Computed values

With r2SCAN, we obtain for Li4Ta3NbO12 in R3 a work of adhesion at the interface with Ag(111) calculated with the r2SCAN functional of 0.25 J/m2 and a r2SCAN wetting ratio with Ag(111) of 0.14.